1. MgSr4 [I4/mmm]: r²SCAN net magnetization 0.020 T, spin polarization of the density of states at the Fermi level -15 %
2. NpO12Yb6 [R-3]: r²SCAN net magnetization 0.32 T
3. AuCrI4 [C2/c]: r2SCAN+U+rVV10 net magnetization 0.15 T
4. Li3TiF8 [Cmcm]: r²SCAN net magnetization 0.086 T
5. As2CeCu2O2U [P4mm]: r²SCAN net magnetization 0.21 T, spin polarization of the density of states at the Fermi level 76 %
6. C4H16Br3CeO4 [P-1]: r2SCAN+rVV10 net magnetization 0.035 T
7. IrO8P2Rb [R-3]: r²SCAN net magnetization 0.13 T, spin polarization of the density of states at the Fermi level -100 %
8. Sc6RuRh [I4/mmm]: r²SCAN net magnetization 0.22 T, spin polarization of the density of states at the Fermi level 65 %
9. Cl12Cu3PuRb4 [Fmmm]: r2SCAN+U+rVV10 net magnetization 0.069 T, spin polarization of the density of states at the Fermi level 73 %
10. CoF8FeNa2 [Cmmm]: r2SCAN+U net magnetization 0.076 T
11. As4CoFe [P2/m]: r²SCAN net magnetization 0.003 T, spin polarization of the density of states at the Fermi level -17 %
12. BiRhSr4 [C2/c]: r²SCAN net magnetization 0.010 T, spin polarization of the density of states at the Fermi level -9 %